Calculated properties

Crystal, Symmetry, System, Functional, Remark, Result
monoclinic GaPoBr, "P2_1/c, No. 14", Po interstitial, DD-RSH-CAM, further charges may be stable, transition level above valence band (+2/0) 1.08 eV; transition level below conduction band (+2/0) 1.56 eV
P63/mmc BN(0001) on Fm-3m PbSe(111), -, -, r²SCAN+rVV10 with HSE06 band edges, -, valence offset (film less substrate) -2.79 eV; conduction offset (film less substrate) 2.41 eV
orthorhombic Zn2VN3, "Cmc2_1, No. 36", "substitutional Ho impurity at the Zn site, atomic chemical potentials pinned by the products of host decomposition", r²SCAN with HSE06 band edges, further charges may be stable, formation energy with Fermi level in mid gap 0.12 eV
triclinic (NH4)2Zn2P6O18·8H2O, "P-1, No. 2", -, r²SCAN+rVV10, -, elastic constant (C45) 3.9 GPa; elastic constant (C46) 0.6 GPa; elastic constant (C56) -1.8 GPa